Calculated properties

## rhombohedral Ge2BiNbO6 (space group R3), same cell size and shape as Sn2BiNbO6
rev-vdW-DF2 results
hole mass (harmonic mean over directions): 0.843 m_e